Calculated properties

r2SCAN meta-GGA predicts that TaNb2Hg6In3 [Cmmm] (on the lattice of TaNb2Au6In3) has an electronic DOS in a window of about ±0.4 eV centered on the Fermi energy of 0.597 states/eV per atom.
r2SCAN meta-GGA gives Ca2PtSi3 [#69] an average Bader charge of Ca of 1.43 e, an average Bader charge of Pt of -1.92 e and an average Bader charge of Si of -0.31 e.